Computed values

At the r2SCAN with HSE06 band edges level, the point defect In(Cd) in monoclinic CdZn₂S₃ [#9] (in the growth environment that most promotes this defect) (remark: further charges may be stable) shows a ΔH_f (E_F = E_VBM + E_g/2) of -0.24 eV.
According to DFT-r2SCAN, Y4CuSe2S [P2/m] has a 11 component of the elastic stiffness tensor in Voigt notation of 128 GPa, a 12 component of the elastic stiffness tensor in Voigt notation of 43.8 GPa, a 13 component of the elastic stiffness tensor in Voigt notation of 53.6 GPa, a 22 component of the elastic stiffness tensor in Voigt notation of 136 GPa, a 23 component of the elastic stiffness tensor in Voigt notation of 58.0 GPa and a 33 component of the elastic stiffness tensor in Voigt notation of 117 GPa.
At the PBEsol+D3 level, tetragonal Cs₂CdO₂ [#139] shows a volume per atom of 25.7 A^3/atom.
According to DFT-HSE06, the (001) surface of Ag4Zn [C2/m] (9.0 Å film) has a calculated band gap E_g of 0.00 eV.
According to DFT-r2SCAN, Sc4Pt2Ga5 [P2/m] has a minimum platinum–gallium bond distance d_min of 2.62 Å, a distance between nearest gallium atoms of 2.65 Å and a minimum scandium–platinum bond distance d_min of 2.70 Å.
At the DFT-r2SCAN level, monoclinic SrSi(AsO₄)₂ [#12] shows an E_form of -2.13 eV/atom.
According to DFT-r2SCAN, tetragonal Hf₂NbCo [#123] has a Fermi-level DOS projected onto Hf 5d orbitals (per eV per Hf atom) of 0.71, a Fermi-level DOS projected onto Nb 4d orbitals (per eV per Nb atom) of 0.88 and a Fermi-level DOS projected onto Co 3d orbitals (per eV per Co atom) of 0.25.
According to r2SCAN+rVV10, rhombohedral MoS₂(0001) deposited on cubic Ge(100), fit 2 has a work of separation (WoS) of 0.440 J/m^2, a d_min (film–substrate) of 2.62 Å and an interface dipole barrier of 0.347 eV.
According to r2SCAN+rVV10 and r2SCAN, monoclinic SrGeSe₃ [#12] has an electron Fröhlich coupling constant of 1.01, a polaronic binding energy of a conduction electron of 21 meV, an electron polaron mass of 0.30 mₑ, a Frohlich coupling strength for holes of 1.74, a hole-polaron binding energy E_b of 36 meV and a polaron-renormalised hole mass of 1.0 mₑ.
At the DFT-r2SCAN level, monoclinic MgGa₄O₇ [#15] shows a G of 47.1 GPa, a Young's modulus (Y) of 126 GPa, a Poisson's ratio σ of 0.33, a mass density of 4.68 g/cm^3, a K of 125 GPa and a universal anisotropy index A^U of 1.2.
At the DFT-r2SCAN level, orthorhombic Sr₈In₂Al [#71] shows an imaginary part of the dielectric constant due to interband transitions at 3 eV of 6.9 and an imaginary part of the dielectric constant due to interband transitions at 5 eV of 3.4.
At the r2SCAN+rVV10 level, rock-salt PaN(100) deposited on tetragonal CaO₂(001) shows a d_min (film–substrate) of 2.04 Å and an interface dipole barrier of -1.66 eV.
At the DFT-r2SCAN level, BaCaSiO4 [P21/m] (remark: has imaginary modes) shows a wavenumber of the most imaginary phonon mode of -30 cm^-1, a maximum phonon frequency of 1014 cm^-1 and an ω_LO,max at Γ of 1014 cm^-1.
At the r2SCAN+rVV10 level, bcc Li(110) deposited on monoclinic NiPS₃(001) (remark: this method failed a lab check: work of separation) shows a work of separation (WoS) of 0.999 J/m^2.
According to DFT-r2SCAN, orthorhombic ErNiSi₃ [#65] has an EFG tensor eigenvalue V_zz for Ni of -2.34 ×10²¹ V/m², a Ni quadrupolar asymmetry parameter η_Q of 0.14, a modulus of the nickel nuclear quadrupole coupling e²Qq/h of 9.16 MHz and a highest-frequency Ni NQR line of 4.59 MHz.
According to DFT-r2SCAN, ilmenite-type ZnSiO₃ (600 K) has a cubic anharmonic force as a percentage of the harmonic force at classical thermal displacements of 15, a four-phonon percentage of the total scattering rate of heat-carrying phonons of 14 and a percentage contribution of tunneling to thermal conductivity of 14.